Calculated properties

We ran DFT (r2SCAN) on trigonal Cs₄Sn₃PbSb₄ (P3m1) and found that its cell volume (Z = 1) is 505.6 Å³ and its volume per atom is 42.14 Å³.
When BaZn2O3 (Immm) is calculated with HSEsol, the cell volume (12 atoms) is 154.4 Å³ and the volume per atom is 12.87 Å³.
We ran PBE+D3(BJ) on rock-salt InSe (Fm3̄m) and found that its cell volume is 199.2 Å³, its number of formula units Z is 4 and its volume per atom is 24.90 Å³.
When tetragonal TiMo₅ (P4/mmm) is calculated with EAM (force field), the cell volume is 95.05 Å³, the number of atoms in the cell is 6 and the volume per atom is 15.84 Å³.
When rhombohedral PdAuS₂ (R3̄m) is calculated with DFT (r2SCAN), the cell volume (hexagonal axes) is 241.2 Å³ and the number of atoms in the cell is 12.
When Y2S3 (Fddd) is calculated with DFT (r2SCAN), the cell volume (Z = 16) is 2086 Å³.
When tetragonal WMoGe₂Si₂ (P4/mmm) is calculated with DFT (r2SCAN), the cell volume is 85.21 Å³ and the number of atoms in the cell is 6.
We ran PET-OMat-S+D3(BJ) (machine-learned potential) on trigonal GaInAsSb (P3m1) and found that its cell volume is 114.8 Å³, its number of formula units Z is 1 and its volume per atom is 28.71 Å³.
We ran DFT (r2SCAN) on monoclinic Hf₅ZrFe₈In₂ (C2/m) and found that its cell volume (32 atoms) is 481.4 Å³.
We ran DFT-PBEsol on hexagonal KLaO(CO₃) (P6̄m2) and found that its cell volume is 108.6 Å³ and its number of atoms in the cell is 7.
When tetragonal Cu₂InMnSe₄ (I4̄2m) is calculated with r²SCAN+rVV10, the cell volume is 368.6 Å³ and the number of formula units Z is 2.
When trigonal ScLuAl₂O₆ (P3̄m1) is calculated with DFT (LDA), the cell volume is 104.6 Å³, the number of formula units Z is 1 and the volume per atom is 10.46 Å³.
We ran r²SCAN+rVV10 on monoclinic Li₂In₂GeSe₆ (Cc) and found that its cell volume (Z = 4) is 1135 Å³ and its volume per atom is 25.80 Å³.
We ran r²SCAN+rVV10 on monoclinic Li₂Mg₃BeIn₂Te₈ (C2) and found that its cell volume is 1005 Å³ and its number of atoms in the cell is 32.
When orthorhombic Fe₄SnGe₇ (Amm2) is calculated with SevenNet-l3i5 (machine-learned potential), the cell volume (24 atoms) is 362.5 Å³.
When K2NiF4-type Ca₂GeO₄ (I4/mmm) is calculated with DFT (r2SCAN), the cell volume (14 atoms) is 163.0 Å³.
We ran DFT (LDA) on monoclinic GaAlB₂As₂P₂ (Pm) and found that its cell volume is 132.4 Å³ and its number of formula units Z is 1.
We ran r²SCAN+rVV10 on triclinic Co₂B₂O₃Se₃ (P1̄) and found that its cell volume is 1147 Å³, its number of formula units Z is 8 and its volume per atom is 14.34 Å³.
When monoclinic W₂SSe₃ (C2/m) is calculated with r²SCAN+D3(BJ), the cell volume is 478.6 Å³, the number of formula units Z is 4 and the volume per atom is 19.94 Å³.
When orthorhombic PtPd₂ (Fmmm) is calculated with DFT-PBE, the cell volume is 184.4 Å³ and the number of formula units Z is 4.
When rhombohedral Sb₄Te₃ (R3̄m) is calculated with hybrid DFT (HSE06), the cell volume (hexagonal axes) is 680.0 Å³, the number of formula units Z is 3 and the volume per atom is 32.38 Å³.
When rhombohedral Sc₄Au₂CuGa (R3̄m) is calculated with DFT-PBEsol, the cell volume (hexagonal axes) is 438.1 Å³ and the number of atoms in the cell is 24.
We ran DFT (r2SCAN) on rhombohedral K₃Cu₃P₂ (R3̄m) and found that its cell volume (hexagonal axes, 24 atoms) is 555.4 Å³.
We ran DFT (LDA) on tetragonal ZrHf₂Ru (P4mm) and found that its cell volume is 73.97 Å³, its number of atoms in the cell is 4 and its volume per atom is 18.49 Å³.
When rhombohedral CaGeTe₂ (R3̄m) is calculated with r²SCAN+rVV10, the cell volume (hexagonal axes, Z = 3) is 353.4 Å³.
We ran MACE-MPA-0 (machine-learned potential) on trigonal CdZn₂S₃ (P3m1) and found that its cell volume (Z = 1) is 132.6 Å³.
We ran HSE03 on tetragonal W₂RuNi (P4/mmm) and found that its cell volume is 55.11 Å³, its number of atoms in the cell is 4 and its volume per atom is 13.78 Å³.
We ran DFT-PBE on BaSrZrTiO6 (Pmmm) and found that its cell volume is 137.6 Å³ and its number of formula units Z is 1.
We ran r²SCAN+rVV10 on rhombohedral Ta₅As₃Te₄ (R3m) and found that its cell volume (hexagonal axes) is 793.1 Å³ and its number of formula units Z is 3.
When zinc-blende ZnSe (F4̄3m) is calculated with DFT-PBE, the cell volume (8 atoms) is 190.4 Å³.
When hexagonal MgCoB₄ (P6/mmm) is calculated with DFT (r2SCAN), the cell volume (Z = 1) is 50.76 Å³.
We ran DFT (r2SCAN) on InGaP2 (P3m1) and found that its cell volume is 275.4 Å³ and its number of formula units Z is 3.